Simulation summary

Task: estimate the PET-OMat-S (machine-learned potential) result for Ni$_3$Rh$_5$Ir (P31m).
Answer: lowest zone-center optical phonon frequency (negative if imaginary) 102.8 cm^-1

Task: estimate the r2SCAN result for AuAgMgBa$_2$ (P4/nmm).
Answer: ε$_2$ at 0.5 eV excluding the intraband (Drude) term 58, ε$_2$ at 0.75 eV excluding the intraband (Drude) term 39, ε$_2$ at 1 eV excluding the intraband (Drude) term 31, ε$_2$ at 1.25 eV excluding the intraband (Drude) term 25, ε$_2$ at 1.5 eV excluding the intraband (Drude) term 21 and ε$_2$ at 2 eV excluding the intraband (Drude) term 8.4